Au$_{3}$Pd$_{2}$Ca$_{4}$ [P$\bar{3}$m1] was studied in r2SCAN, where its energy above the ground-state hull equals 113 meV/atom, its cohesion energy equals 3.67 eV per atom, its total density of states (TDOS) at E$_{F}$ equals 0.36 per eV per atom, its Sommerfeld constant without mass enhancement equals 7.56 mJ/(mol K²), its volumetric mass density equals 8.08 g/cm³ and its formation energy with SOC equals -0.693 eV per atom.

Within r2SCAN, Ga$_{3}$ZnGd$_{2}$ [Cm] is found to have an energy above the ground-state hull of 16 meV/atom, a cohesion energy of 3.68 eV per atom, a total density of states (TDOS) at E$_{F}$ of 0.23 per eV per atom, a Sommerfeld constant without mass enhancement of 3.18 mJ/(mol K²) and a volumetric mass density of 8.07 g/cm³.

Ti$_{2}$NpLi$_{3}$S$_{6}$ [P$\bar{1}$] was studied in r2SCAN, where its energy above the ground-state hull equals 43 meV/atom, its cohesion energy equals 4.70 eV per atom, its total density of states (TDOS) at E$_{F}$ equals 0.07 per eV per atom, its Sommerfeld constant without mass enhancement equals 1.8 mJ/(mol K²), its volumetric mass density equals 4.20 g/cm³ and its formation energy with SOC equals -1.679 eV per atom.

GdPb3 [Pm-3m] was studied in r2SCAN, where its energy above the ground-state hull equals 3 meV/atom, its cohesion energy equals 3.50 eV per atom, its total density of states (TDOS) at E$_{F}$ equals 0.70 per eV per atom, its Sommerfeld constant without mass enhancement equals 6.56 mJ/(mol K²), its volumetric mass density equals 11.23 g/cm³ and its formation energy with SOC equals -0.414 eV per atom. In experiments on GdPb3 (Pm-3m), the formation enthalpy is -42.88 kcal/mol, or -0.4649 eV/atom (AuCu3 type, 298 K, DTA).

SrMg8Al4 [I4/mmm] was studied in r2SCAN, where its energy above the ground-state hull equals 17 meV/atom, its cohesion energy equals 2.38 eV per atom, its total density of states (TDOS) at E$_{F}$ equals 0.40 per eV per atom, its Sommerfeld constant without mass enhancement equals 12.1 mJ/(mol K²) and its volumetric mass density equals 2.27 g/cm³.

Pt$_{2}$Mg$_{3}$Ge$_{2}$ [Pbcm] was studied in r2SCAN, where its energy above the ground-state hull equals 0.0 meV/atom, its cohesion energy equals 4.11 eV per atom, its total density of states (TDOS) at E$_{F}$ equals 0.22 per eV per atom, its Sommerfeld constant without mass enhancement equals 3.64 mJ/(mol K²), its volumetric mass density equals 8.10 g/cm³ and its formation energy with SOC equals -0.630 eV per atom.

In$_{4}$Pd$_{2}$Rh [I4/mmm] was studied in r2SCAN, where its energy above the ground-state hull equals 69 meV/atom, its cohesion energy equals 3.79 eV per atom, its total density of states (TDOS) at E$_{F}$ equals 0.51 per eV per atom, its Sommerfeld constant without mass enhancement equals 8.47 mJ/(mol K²) and its volumetric mass density equals 9.64 g/cm³.

Ta$_{2}$Ti$_{4}$Ge$_{3}$C$_{3}$ [C2/c] was studied in r2SCAN, where its energy above the ground-state hull equals 0.0 meV/atom, its cohesion energy equals 6.55 eV per atom, its total density of states (TDOS) at E$_{F}$ equals 0.38 per eV per atom, its Sommerfeld constant without mass enhancement equals 10.8 mJ/(mol K²), its volumetric mass density equals 8.27 g/cm³ and its formation energy with SOC equals -0.791 eV per atom.

Within r2SCAN, Zn$_{2}$V$_{5}$C$_{3}$ [R$\bar{3}$m] is found to have an energy above the ground-state hull of 16 meV/atom, a cohesion energy of 5.39 eV per atom, a total density of states (TDOS) at E$_{F}$ of 0.48 per eV per atom, a Sommerfeld constant without mass enhancement of 11.4 mJ/(mol K²) and a volumetric mass density of 6.21 g/cm³.

Within r2SCAN, Ce2ONSe [P3m1] is found to have an energy above the ground-state hull of 0.0 meV/atom, a cohesion energy of 6.23 eV per atom, a total density of states (TDOS) at E$_{F}$ of 0.99 per eV per atom, a Sommerfeld constant without mass enhancement of 11.70 mJ/(mol K²) and a volumetric mass density of 6.74 g/cm³.

Within r2SCAN, SnGa$_{2}$Ca$_{2}$ [Cmmm] is found to have an energy above the ground-state hull of 103 meV/atom, a cohesion energy of 3.18 eV per atom, a total density of states (TDOS) at E$_{F}$ of 0.40 per eV per atom, a Sommerfeld constant without mass enhancement of 4.65 mJ/(mol K²), a volumetric mass density of 4.72 g/cm³ and a formation energy with SOC of -0.558 eV per atom.

Within r2SCAN, Zn$_{5}$Pt$_{6}$Ti [C2/m] is found to have an energy above the ground-state hull of 3 meV/atom, a cohesion energy of 4.56 eV per atom, a total density of states (TDOS) at E$_{F}$ of 0.24 per eV per atom, a Sommerfeld constant without mass enhancement of 6.8 mJ/(mol K²), a volumetric mass density of 14.88 g/cm³ and a formation energy with SOC of -0.692 eV per atom.

Within r2SCAN, PdMg$_{12}$Ca$_{16}$ [Cm] is found to have an energy above the ground-state hull of 72 meV/atom, a cohesion energy of 2.07 eV per atom, a total density of states (TDOS) at E$_{F}$ of 0.74 per eV per atom, a Sommerfeld constant without mass enhancement of 50.5 mJ/(mol K²) and a volumetric mass density of 1.85 g/cm³.

Within r²SCAN+rVV10, Bi$_{4}$Y$_{5}$S [I4/m] is found to have an energy above the ground-state hull of 54 meV/atom, a cohesion energy of 4.82 eV per atom, a total density of states (TDOS) at E$_{F}$ of 0.24 per eV per atom, a Sommerfeld constant without mass enhancement of 5.6 mJ/(mol K²), a volumetric mass density of 7.48 g/cm³ and a formation energy with SOC of -1.303 eV per atom.

Mn$_{5}$Sb$_{4}$ [P$\bar{6}$m2] was studied in r2SCAN, where its energy above the ground-state hull equals 102 meV/atom, its cohesion energy equals 3.04 eV per atom, its total density of states (TDOS) at E$_{F}$ equals 0.59 per eV per atom, its Sommerfeld constant without mass enhancement equals 12.51 mJ/(mol K²), its volumetric mass density equals 6.80 g/cm³ and its formation energy with SOC equals -0.109 eV per atom.

Within r²SCAN+U+rVV10, Ti$_{2}$TlCl$_{8}$ [P$\bar{1}$] is found to have an energy above the ground-state hull of 132 meV/atom, a total density of states (TDOS) at E$_{F}$ of 0.83 per eV per atom, a Sommerfeld constant without mass enhancement of 21.7 mJ/(mol K²), a volumetric mass density of 3.15 g/cm³ and a formation energy with SOC of -1.569 eV per atom.

Within r2SCAN, NbTa$_{6}$Ti [Amm2] is found to have an energy above the ground-state hull of 38 meV/atom, a cohesion energy of 7.33 eV per atom, a total density of states (TDOS) at E$_{F}$ of 1.39 per eV per atom, a Sommerfeld constant without mass enhancement of 26.16 mJ/(mol K²), a volumetric mass density of 14.19 g/cm³ and a formation energy with SOC of 0.026 eV per atom.

RbAmN$_{3}$H$_{6}$ [C2/c] was studied in r2SCAN, where its energy above the ground-state hull equals 40 meV/atom, its cohesion energy equals 3.34 eV per atom, its total density of states (TDOS) at E$_{F}$ equals 0.09 per eV per atom, its Sommerfeld constant without mass enhancement equals 2.3 mJ/(mol K²), its volumetric mass density equals 4.38 g/cm³ and its formation energy with SOC equals -0.476 eV per atom.

Within r2SCAN, Fe$_{10}$ZrB$_{3}$ [Fm$\bar{3}$m] is found to have an energy above the ground-state hull of 154 meV/atom, a cohesion energy of 5.19 eV per atom, a total density of states (TDOS) at E$_{F}$ of 0.66 per eV per atom, a Sommerfeld constant without mass enhancement of 22.0 mJ/(mol K²) and a volumetric mass density of 7.19 g/cm³.

In$_{6}$Au$_{4}$Ba [P$\bar{6}$m2] was studied in r2SCAN, where its energy above the ground-state hull equals 20 meV/atom, its cohesion energy equals 3.20 eV per atom, its total density of states (TDOS) at E$_{F}$ equals 0.34 per eV per atom, its Sommerfeld constant without mass enhancement equals 8.8 mJ/(mol K²), its volumetric mass density equals 10.36 g/cm³ and its formation energy with SOC equals -0.469 eV per atom.

CrAg$_{3}$F$_{8}$ [C222] was studied in r²SCAN+U, where its energy above the ground-state hull equals 52 meV/atom, its total density of states (TDOS) at E$_{F}$ equals 0.11 per eV per atom, its Sommerfeld constant without mass enhancement equals 3.0 mJ/(mol K²) and its volumetric mass density equals 4.49 g/cm³.

Al$_{4}$FeLa [P2$_{1}$/m] was studied in r2SCAN, where its energy above the ground-state hull equals 97 meV/atom, its cohesion energy equals 4.14 eV per atom, its total density of states (TDOS) at E$_{F}$ equals 0.38 per eV per atom, its Sommerfeld constant without mass enhancement equals 5.40 mJ/(mol K²) and its volumetric mass density equals 4.45 g/cm³.

Pd$_{2}$TiMg$_{3}$ [Fd$\bar{3}$m] was studied in r2SCAN, where its energy above the ground-state hull equals 12 meV/atom, its cohesion energy equals 3.50 eV per atom, its total density of states (TDOS) at E$_{F}$ equals 0.54 per eV per atom, its Sommerfeld constant without mass enhancement equals 7.62 mJ/(mol K²) and its volumetric mass density equals 5.15 g/cm³.

Hf6PdIn2 [P-62m] was studied in r2SCAN, where its energy above the ground-state hull equals 17 meV/atom, its cohesion energy equals 5.53 eV per atom, its total density of states (TDOS) at E$_{F}$ equals 0.71 per eV per atom, its Sommerfeld constant without mass enhancement equals 15.12 mJ/(mol K²), its volumetric mass density equals 12.17 g/cm³ and its formation energy with SOC equals -0.305 eV per atom.

Within r²SCAN+U, RhCrO$_{4}$ [Cmmm] is found to have an energy above the ground-state hull of 4 meV/atom, a total density of states (TDOS) at E$_{F}$ of 0.19 per eV per atom, a Sommerfeld constant without mass enhancement of 2.70 mJ/(mol K²) and a volumetric mass density of 6.08 g/cm³.

Within r2SCAN, ordered ScAs$_{0.75}$P$_{0.25}$ [Cmmm] is found to have an energy above the ground-state hull of 4 meV/atom, a cohesion energy of 5.13 eV per atom, a total density of states (TDOS) at E$_{F}$ of 0.11 per eV per atom, a Sommerfeld constant without mass enhancement of 0.50 mJ/(mol K²) and a volumetric mass density of 4.50 g/cm³.

Within r2SCAN, CuRuSrGe$_{2}$ [I$\bar{4}$m2] is found to have an energy above the ground-state hull of 81 meV/atom, a cohesion energy of 4.34 eV per atom, a total density of states (TDOS) at E$_{F}$ of 0.63 per eV per atom, a Sommerfeld constant without mass enhancement of 7.45 mJ/(mol K²) and a volumetric mass density of 6.94 g/cm³.

Within r²SCAN+rVV10, VTaTe$_{4}$ [P2/m] is found to have an energy above the ground-state hull of 44 meV/atom, a cohesion energy of 4.33 eV per atom, a total density of states (TDOS) at E$_{F}$ of 0.11 per eV per atom, a Sommerfeld constant without mass enhancement of 1.62 mJ/(mol K²), a volumetric mass density of 7.43 g/cm³ and a formation energy with SOC of -0.442 eV per atom.

Within r2SCAN, IrCo$_{7}$MnZr$_{3}$ [R3m] is found to have an energy above the ground-state hull of 52 meV/atom, a cohesion energy of 5.35 eV per atom, a total density of states (TDOS) at E$_{F}$ of 0.81 per eV per atom, a Sommerfeld constant without mass enhancement of 22.9 mJ/(mol K²), a volumetric mass density of 9.28 g/cm³ and a formation energy with SOC of -0.305 eV per atom.

Al$_{8}$Rh$_{2}$Ca [Pbam] was studied in r2SCAN, where its energy above the ground-state hull equals 4 meV/atom, its cohesion energy equals 4.43 eV per atom, its total density of states (TDOS) at E$_{F}$ equals 0.14 per eV per atom, its Sommerfeld constant without mass enhancement equals 3.7 mJ/(mol K²) and its volumetric mass density equals 4.06 g/cm³.

Sc$_{2}$CO [C2/c] was studied in r2SCAN, where its energy above the ground-state hull equals 11 meV/atom, its cohesion energy equals 6.76 eV per atom, its total density of states (TDOS) at E$_{F}$ equals 0.03 per eV per atom, its Sommerfeld constant without mass enhancement equals 0.24 mJ/(mol K²) and its volumetric mass density equals 4.10 g/cm³.

Y$_{3}$La$_{4}$SrSe$_{8}$ [R$\bar{3}$m] was studied in r²SCAN+rVV10, where its energy above the ground-state hull equals 26 meV/atom, its cohesion energy equals 5.52 eV per atom, its total density of states (TDOS) at E$_{F}$ equals 0.55 per eV per atom, its Sommerfeld constant without mass enhancement equals 20.8 mJ/(mol K²) and its volumetric mass density equals 6.04 g/cm³.